DFT results

formula	space group	functional	closest Pm–O contact distance [Å]	closest Sm–O contact distance [Å]
SmPm$_{3}$O$_{6}$	R-3	DFT (r2SCAN)	2.30	2.31